Computed values

Task: estimate the DFT (r2SCAN) result for MnCr2Se4 (space group C2/m) (at 300 K).
Answer: median free path (heat carriers) 20 nm, median speed (heat carriers) 2.3 km/s and median lifetime (heat carriers) 8.9 ps

Q: What does DFT (r2SCAN) give for La3CuO6 (space group P2/m) (at 600 K)?
A: The median free path (heat carriers) is 13 nm, the median speed (heat carriers) is 2.9 km/s and the median lifetime (heat carriers) is 4.3 ps.

Q: What does r2SCAN+U give for MgMnSnO4 (space group Imma) (at 600 K)?
A: The median free path (heat carriers) is 56 nm, the median speed (heat carriers) is 3.6 km/s and the median lifetime (heat carriers) is 15 ps.

Task: estimate the DFT (r2SCAN) result for Gd2S3 (space group Pnma) (at 600 K).
Answer: median free path (heat carriers) 11 nm, median speed (heat carriers) 2.3 km/s and median lifetime (heat carriers) 3.9 ps

Q: What does r2SCAN+U give for AlCo5O8 (space group R-3m) (temp. 600 K)?
A: The median free path (heat carriers) is 65 nm, the median speed (heat carriers) is 4.1 km/s and the median lifetime (heat carriers) is 14 ps.

Task: estimate the DFT (r2SCAN) result for KCu2VS4 (space group Ama2) (at 300 K).
Answer: median free path (heat carriers) 3.4 nm, median speed (heat carriers) 1.7 km/s and median lifetime (heat carriers) 2.7 ps

Q: What does DFT (r2SCAN) give for TiNa2O3 (space group C2/c) (temp. 300 K)?
A: The median free path (heat carriers) is 27 nm, the median speed (heat carriers) is 3.5 km/s and the median lifetime (heat carriers) is 6.4 ps.

Task: estimate the DFT (r2SCAN) result for Au2O3 (space group Fdd2) (temp. 600 K).
Answer: median free path (heat carriers) 57 nm, median speed (heat carriers) 2.1 km/s and median lifetime (heat carriers) 25 ps

Q: What does DFT (r2SCAN) give for PdF4 (space group Fdd2) (temp. 300 K)?
A: The median free path (heat carriers) is 18 nm, the median speed (heat carriers) is 2.1 km/s and the median lifetime (heat carriers) is 7.8 ps.

Task: estimate the DFT (r2SCAN) result for Ti2BaF10 (space group C2/c) (temp. 300 K).
Answer: median free path (heat carriers) 5.2 nm, median speed (heat carriers) 2.1 km/s and median lifetime (heat carriers) 2.1 ps

Task: estimate the DFT (r2SCAN) result for V5Te4 (space group C2/m) (temp. 300 K).
Answer: median free path (heat carriers) 59 nm, median speed (heat carriers) 2.3 km/s and median lifetime (heat carriers) 24 ps

Q: What does DFT (r2SCAN) give for NdPS (space group Pnma) (temp. 300 K)?
A: The median free path (heat carriers) is 38 nm, the median speed (heat carriers) is 2.7 km/s and the median lifetime (heat carriers) is 14 ps.

Task: estimate the DFT (r2SCAN) result for Sc2S3 (space group R-3) (temp. 600 K).
Answer: median free path (heat carriers) 20 nm, median speed (heat carriers) 3.4 km/s and median lifetime (heat carriers) 5.0 ps

Task: estimate the DFT (r2SCAN) result for BaCa(SeO4)2 (space group R-3) (at 300 K).
Answer: median free path (heat carriers) 6.8 nm, median speed (heat carriers) 2.2 km/s and median lifetime (heat carriers) 2.9 ps

Task: estimate the DFT (r2SCAN) result for NaCl (temp. 300 K).
Answer: median free path (heat carriers) 12 nm, median speed (heat carriers) 2.4 km/s and median lifetime (heat carriers) 4.6 ps

Task: estimate the r2SCAN+U result for Ca2MoO4 (space group Pbca) (at 300 K).
Answer: median free path (heat carriers) 29 nm, median speed (heat carriers) 3.3 km/s and median lifetime (heat carriers) 7.6 ps